First-principles data

Q: What does r²SCAN+rVV10 give for the niobium rhodium telluride Nb2RhTe6 in C2/m, No. 12?
A: The geometric thickness of one layer (without vdW radii) is 4.22 Å, the repeat distance per layer in the bulk is 6.43 Å and the shortest distance between atoms in adjacent layers is 3.53 Å.

Q: What does r²SCAN+rVV10 give for InBrF in C2/m?
A: The geometric thickness of one layer (without vdW radii) is 5.22 Å, the repeat distance per layer in the bulk is 7.72 Å and the shortest distance between atoms in adjacent layers is 3.86 Å.

Task: estimate the r²SCAN+rVV10 result for CaAu2GeSe2S2 in C2.
Answer: geometric thickness of one layer (without vdW radii) 3.08 Å, repeat distance per layer in the bulk 4.33 Å and shortest distance between atoms in adjacent layers 3.26 Å

Q: What does r²SCAN+rVV10 give for BS in R-3m, No. 166?
A: The geometric thickness of one layer (without vdW radii) is 3.37 Å, the monolayer strain on release from the crystal is 0.0 %, the repeat distance per layer in the bulk is 6.82 Å and the shortest distance between atoms in adjacent layers is 3.87 Å.

Task: estimate the r²SCAN+rVV10 result for SrAgTeI in R-3m, No. 166.
Answer: geometric thickness of one layer (without vdW radii) 11.35 Å, monolayer strain on release from the crystal 0.0 %, repeat distance per layer in the bulk 14.68 Å and shortest distance between atoms in adjacent layers 4.31 Å

Task: estimate the r²SCAN+U+rVV10 result for the titanium chloride TiCl3 in P-1, No. 2.
Answer: geometric thickness of one layer (without vdW radii) 2.83 Å, repeat distance per layer in the bulk 5.82 Å and shortest distance between atoms in adjacent layers 3.63 Å

Task: estimate the r²SCAN+rVV10 result for ZrP2S6 in R3, No. 146.
Answer: geometric thickness of one layer (without vdW radii) 3.32 Å, monolayer strain on release from the crystal 0.3 %, repeat distance per layer in the bulk 6.46 Å and shortest distance between atoms in adjacent layers 3.72 Å

Q: What does r²SCAN+rVV10 give for the titanium niobium selenide Ti2NbSe6 in C2/m, No. 12?
A: The geometric thickness of one layer (without vdW radii) is 3.19 Å, the monolayer strain on release from the crystal is 0.0 %, the repeat distance per layer in the bulk is 6.33 Å and the shortest distance between atoms in adjacent layers is 3.75 Å.